| formula | space group | case | functional | remark | result |
|---|---|---|---|---|---|
| Na₃Cd₂AsO₆ | C2/m | Va_O center, lattice site 4i, frac. coords [0.29, 0, 0.7] | DD-RSH-CAM | further charges may be stable | E(1+/2+) - E_VBM 3.30 eV; E_CBM - E(1+/2+) 1.27 eV; E(0/1+) - E_VBM 3.47 eV; E_CBM - E(0/1+) 1.11 eV |
| Tl₂Te₃O₇ | P-1 | 300 K | r2SCAN | - | lattice thermal conductivity κL in the a direction 0.80 W/m-K; lattice thermal conductivity along [010] 0.60 W/m-K; κ_lat (c axis) 0.51 W/m-K |
| CdPtPd₂ | P4/mmm | - | r2SCAN | - | DOS within ~0.2 eV of EF 0.880 states/eV per atom; average vF 4.056 10⁵ m/s; VRH shear modulus G 43.05 GPa; isotropic Young's modulus in the Voigt–Reuss–Hill (VRH) scheme 119.2 GPa; elastic stiffness coefficient c11 209.0 GPa; elastic stiffness coefficient c12 140.5 GPa |
| TbHg(110) (Pm-3m) contact on Lu₂Si₂O₇(110) (C2/m) | - | - | r²SCAN+rVV10 with HSE06 band edges | this method failed a lab check: a barrier's change between two metals on one substrate; 4f levels left out | Schottky barrier height for electrons 1.52 eV; Schottky barrier height for holes 5.21 eV |